First-principles data

K3BaCu7S6 in C2/m, #12, hole carriers by HSE06 with spin–orbit coupling → Seebeck coefficient at 600 K and a carrier concentration of 1e+18 cm⁻³ 644 uV/K, Seebeck coefficient at 600 K and a carrier concentration of 1e+19 cm⁻³ 447 uV/K, Seebeck coefficient at 600 K and a carrier concentration of 1e+20 cm⁻³ 254 uV/K, Seebeck coefficient at 600 K and a carrier concentration of 1e+21 cm⁻³ 85 uV/K